1. orthorhombic Rb₂CuAuF₈ (Immm, #71): r2SCAN distance to the next valence band 0.08 eV
2. rhombohedral Cs₄OsO₆ (R3̄c, #167): r2SCAN distance to the next valence band 0.00 eV
3. K3Sm3ThSe8 (R-3m): r2SCAN+rVV10 distance to the next valence band 0.00 eV
4. Ag2SnSiS4 (Pmn21): r2SCAN distance to the next valence band 0.00 eV
5. monoclinic C₁₄H₉BrOS (P2₁, #4): r2SCAN+rVV10 distance to the next valence band 0.00 eV
6. monoclinic Ca₂SnGeTe₄ (P2/m, #10): r2SCAN+rVV10 distance to the next valence band 0.89 eV
7. trigonal HgCr₂O₇ (P3₂, #145): r2SCAN+rVV10 distance to the next valence band 0.00 eV
8. triclinic C₁₆H₁₆O₂S (P1̄, #2): r2SCAN+rVV10 distance to the next valence band 0.01 eV
9. cubic Ra₂YNbO₆ (Fm3̄m, #225): r2SCAN distance to the next valence band 0.00 eV
10. PbHg4F10 (I4/m): r2SCAN distance to the next valence band 0.95 eV
11. monoclinic barium orthotellurate (P2₁/c, #14): r2SCAN distance to the next valence band 0.00 eV
12. triclinic chloronitrobenzene (P1̄, #2): r2SCAN+rVV10 distance to the next valence band 0.01 eV
13. monoclinic dioxomolybdenum(VI) nitrate (P2₁/c, #14): r2SCAN+rVV10 distance to the next valence band 0.00 eV
14. NaLuP2S6 (P-1): r2SCAN distance to the next valence band 0.15 eV
15. Ruddlesden–Popper NaPrTiO₄: r2SCAN distance to the next valence band 0.00 eV
16. hexagonal KV₃O₆(SeO₃)₂ (P6₃, #173): r2SCAN distance to the next valence band 0.00 eV